Computed values

1. LaPd (No. 63): r²SCAN mean CLTE, 300 K to 1000 K 13.3 10⁻⁶/K, electronic contribution to the thermal expansion coefficient 0.1 10⁻⁶/K, thermodynamic Gruneisen parameter (300 K) 1.65, thermal pressure coefficient γV at 300 K 2.7 MPa/K